crystal; space group; functional; result
SnSi5; P3m1, trigonal; GFN1-xTB (tight binding); volume of the conventional unit cell (6 atoms) 140.4 Å³
HfAu3S4; P-43m, cubic; DFT (PBEsol); "volume of the unit cell 203.2 Å³; number of formula units Z 1"